Computed values

At the a learned potential, harmonic, on a structure that the potential relaxed and DFT didn't level, tetragonal Cu2GaBS4 [I-4] shows an upper edge divided by lower edge of the lowest-frequency gap in the phonon spectrum computed with a machine-learning force field (1 without a gap) of 1.23, an E_ZP (ML potential) of 53.2 meV/atom and a vibrational contribution to the entropy at T = 298 K (ML potential) of 198.4 J/(mol K).
According to a learned potential, harmonic, on a structure that the potential relaxed and DFT didn't, TaTc [Pm-3m] has an upper edge divided by lower edge of the lowest-frequency gap in the phonon spectrum computed with a machine-learning force field (1 without a gap) of 1, an E_ZP (ML potential) of 34.3 meV/atom and a vibrational contribution to the entropy at T = 298 K (ML potential) of 60.0 J/(mol K).